Simulation summary

When Co2NiIr in I-4m2 is calculated with r2SCAN, the formation enthalpy is -0.01 eV per atom.
When TlAuBr3 in Cmc2_1 is calculated with r2SCAN+rVV10, the formation enthalpy is -0.49 eV per atom.
When W2CuPd3 in Pmm2 is calculated with PET-MAD-S 1.6 (machine-learned potential), the formation enthalpy is 0.08 eV per atom.
When HfNbN2 in Fd-3m is calculated with PBEsol, the formation enthalpy is -1.54 eV per atom.
When SrMg3SnN4 in Cm is calculated with HSE06, the formation enthalpy is -0.58 eV per atom.
We ran r2SCAN+rVV10 on Rb2SrMgBr6 in P2_1/c and found that its formation enthalpy is -2.04 eV per atom.
We ran r2SCAN on Li3Pd in Fm-3m and found that its formation enthalpy is -0.26 eV per atom.
We ran LDA on NbWFe2Co8 in P-4m2 (1 + 1 superlattice) (remark: doubtful: it includes the strain energy of another functional's geometry) and found that its formation enthalpy is -0.05 eV per atom.
When CrMo2Te2Se4 in Pc is calculated with r2SCAN+rVV10, the formation enthalpy is -0.55 eV per atom.
We ran r2SCAN on Cs3K2AgSb2 in R-3m and found that its formation enthalpy is -0.56 eV per atom.
We ran r2SCAN+rVV10 on K2Bi2O5 in Ima2 and found that its formation enthalpy is -1.40 eV per atom.
When Sc3Rh4P4 in Immm is calculated with r2SCAN, the formation enthalpy is -1.28 eV per atom.